DFT results

HfO8P2Sn (space group #12), hole carriers; r2SCAN with spin–orbit coupling; peak τ-scaled power factor σS²/τ at 300 K 11 ×10¹⁰ W/(m K² s); peak τ-scaled power factor σS²/τ at 600 K 21 ×10¹⁰ W/(m K² s); peak τ-scaled power factor σS²/τ at 900 K 22 ×10¹⁰ W/(m K² s)
Fe2Si5V4 (space group #72); r²SCAN; iron site moment 1.98 μ_B
Ge3Rh3Sc2Zr (space group #38); r²SCAN; principal EFG component V_zz at the Sc site -0.58 ×10²¹ V/m²; η of the EFG at Sc 0.10; magnitude of the Sc quadrupole coupling constant 3.10 MHz; highest zero-field quadrupole resonance frequency of the Sc nuclei 0.664 MHz; principal EFG component V_zz at the Zr site 1.03 ×10²¹ V/m²; η of the EFG at Zr 0.12
GeK2O3 (space group #36); r²SCAN; E_hull 15 meV atom⁻¹; cohesive energy E_c 4.27 eV/atom; mass density 3.05 g cm⁻³ [experiment: GeK2O3 (phase not stated): density = 3.4 g/cm³ (294.65 K)]
non-crystalline Zr0.1818Al0.1818O0.6364, Li in an interstitial position (Li_i); HSE06 (remark: this method failed its lab check; a learned potential made the glass; the carrier often lies away from the defect); standard deviation of the (+1/0) charge transition level above the VBM across sites 0.22 eV
AuInZr (space group #131); r²SCAN; cell volume per atom 23.4 Å³/atom
Ba3In2O6 (space group #139), F substitutional on O (F_O), site 4e at 0 0 0.3; r2SCAN with HSE06 band edges (remark: further charges may be stable); (+1/0) charge transition level above the VBM 2.09 eV; (+1/0) charge transition level below the CBM 0.01 eV
Cu2MgSeSiTe3 (space group #8); HSE06; calculated bandgap energy 1.65 eV
Mg5Rh6Si (space group #65); r²SCAN; spectral width of the indefinite-permittivity range 0.00 eV; ⟨ε_2^inter⟩ (800–2500 nm) 24
AlB2Fe2(100) (space group #127), 8.3 Å film; HISS (remark: doubtful: it includes the strain energy of another functional's geometry); surface formation energy 2.66 J m⁻²
Au5Ca4Ge2 (space group #10); r²SCAN; reflectivity for light of wavelength 450 nm 46 %; reflectivity for light of wavelength 550 nm 51 %; reflectivity for light of wavelength 633 nm 53 %; reflectivity for light of wavelength 650 nm 53 %
Y3Bi2Sb (space group P-3m1); r2SCAN+rVV10; reflectivity for light of wavelength 450 nm 40 %; reflectivity for light of wavelength 550 nm 41 %; reflectivity for light of wavelength 633 nm 41 %; reflectivity for light of wavelength 650 nm 41 %